Computed values

With MACE-MPA-0+D3(BJ) (machine-learned potential), we obtain for Be2CdHgTe4 in I-4 a unit cell volume (16 atoms) of 444.9 Å³ and a volume per atom of 27.81 Å³.
Calculations on GeSiO4 in C2221 with DFT (PBEsol) yield a unit cell volume of 350.0 Å³ and a number of formula units Z of 4.
Calculations on AgAlSnS4 in C2 with DFT (PBEsol) yield a unit cell volume (Z = 6) of 968.7 Å³.
With BEEF-vdW, we obtain for Sr3Lu2O5Te in P4/mmm a unit cell volume (Z = 1) of 216.2 Å³.
With r2SCAN meta-GGA, we obtain for SrPt3As in I4mm a unit cell volume (10 atoms) of 192.6 Å³.
With PET-OMat-S (machine-learned potential), we obtain for Mg2BeCd3Te6 in P3m1 a cell volume (12 atoms) of 402.0 Å³.
With MACE-MPA-0 (machine-learned potential), we obtain for TiTaMo2 in P4mm a unit cell volume of 66.26 Å³, a number of formula units Z of 1 and a volume per atom of 16.56 Å³.
Calculations on TlIrS2 in R-3m with r2SCAN meta-GGA yield a volume of the conventional unit cell (hexagonal axes) of 247.0 Å³, a number of atoms in the cell of 12 and a volume per atom of 20.58 Å³.
Calculations on Zr8C4O in P-4m2 with DFT (PBEsol) yield a conventional cell volume of 199.9 Å³, a number of atoms in the cell of 13 and a volume per atom of 15.37 Å³.
Calculations on Ni9GaGe2 in P-3m1 with PET-OMat-S (machine-learned potential) yield a volume of the conventional unit cell (12 atoms) of 136.5 Å³.
With HSE06+D3, we obtain for PtO2 in P63mc a volume of the conventional unit cell (Z = 2) of 68.70 Å³.
Calculations on Ce6S5Cl in C2/m with r2SCAN meta-GGA yield a volume of the unit cell of 585.4 Å³ and a number of atoms in the cell of 24.
With DFT-LDA, we obtain for ordered InAs0.75Sb0.25 in Pmm2 a volume of the unit cell of 232.9 Å³ and a number of atoms in the cell of 8.
With r2SCAN meta-GGA, we obtain for Cd2SeTe in R-3m a conventional cell volume (hexagonal axes) of 306.2 Å³ and a number of formula units Z of 3.
With RPBE, we obtain for AgInSe2 (AISe) in P3m1 a cell volume V (4 atoms) of 124.3 Å³.
Calculations on HfFe2 in Fd-3m with PET-OMat-S (machine-learned potential) yield a unit-cell volume (24 atoms) of 335.1 Å³.